Calculations on InGa4As4Sb in #8 with DFT-PBEsol yield a conventional cell volume of 496.6 Å³ and a number of atoms in the cell of 20.

Calculations on ZrTiWTe6 in #163 with rev-vdW-DF2 yield a volume of the conventional unit cell (18 atoms) of 483.0 Å³ and a volume per atom of 26.83 Å³.

Calculations on Ga2Au2Sn in #156 with MACE-MPA-0 (machine-learned potential) yield a cell volume V of 110.1 Å³ and a number of atoms in the cell of 5.

Calculations on Fe2Pd in #187 with SevenNet-l3i5 (machine-learned potential) yield a unit cell volume (6 atoms) of 81.12 Å³ and a volume per atom of 13.52 Å³.

With DFT (LDA), we obtain for Zr2OS in #194 a cell volume V of 112.0 Å³ and a number of atoms in the cell of 8.

With WC, we obtain for tetragonal YLF a volume of the conventional unit cell (24 atoms) of 287.5 Å³.

With DFT-r2SCAN, we obtain for InGaAl4Sb2As4 in #12 a unit-cell volume of 506.6 Å³ and a number of atoms in the cell of 24.

With DFT-r2SCAN, we obtain for Nb2PbC in P63/mmc a cell volume of 132.4 Å³ and a number of formula units Z of 2.

Calculations on NaScSe2 in #166 with DFT-r2SCAN yield a unit-cell volume (hexagonal axes) of 275.6 Å³ and a number of formula units Z of 3.

With r2SCANh, we obtain for Be19Sn3Ge20P38 in #3 a unit-cell volume (80 atoms) of 1438 Å³.

With DFT-PBEsol, we obtain for Pt2Si3Ge in Pm a cell volume of 96.93 Å³ and a number of formula units Z of 1.

With SevenNet-l3i5 (machine-learned potential), we obtain for trigonal lithium hexafluorozirconate a cell volume V of 104.8 Å³ and a number of formula units Z of 1.

With DFT-r2SCAN, we obtain for Hf2Mo in #139 a volume of the unit cell of 118.8 Å³ and a number of formula units Z of 2.

Calculations on Cd2SbAs in #14 with r2SCAN+rVV10 yield a volume of the unit cell of 419.2 Å³ and a number of formula units Z of 4.

With r2SCAN+U+rVV10, we obtain for TiF4 in P63/m a unit cell volume (30 atoms) of 435.9 Å³.

Calculations on Mo5O14Cl2 in #8 with r2SCAN+rVV10 yield a unit-cell volume (84 atoms) of 1223 Å³ and a volume per atom of 14.56 Å³.

Calculations on FeCo5Mg2 in #139 with DFT (LDA) yield a unit cell volume of 186.2 Å³ and a number of atoms in the cell of 16.

With DFT-r2SCAN, we obtain for Li2GaBO4 in #82 a cell volume of 142.1 Å³ and a number of atoms in the cell of 16.

With DFT-r2SCAN, we obtain for Ga2STe2 in #9 a unit-cell volume of 586.9 Å³ and a number of atoms in the cell of 20.

Calculations on iron diboride (FeB2) in #59 with PET-OMat-S (machine-learned potential) yield a volume of the conventional unit cell of 45.54 Å³ and a number of formula units Z of 2.

With r2SCAN+rVV10, we obtain for MgZn3Te4 in #215 a cell volume of 235.4 Å³ and a number of formula units Z of 1.

Calculations on LuScTiCo3 in #12 with DFT-r2SCAN (remark: doubtful) yield a volume of the unit cell (24 atoms) of 369.4 Å³.

With DFT-PBE, we obtain for hafnium carbide (HfC) in #194 a unit-cell volume (4 atoms) of 53.09 Å³.

Calculations on YRh2GaSi in #129 with DFT-PBEsol yield a unit cell volume of 166.5 Å³ and a number of formula units Z of 2.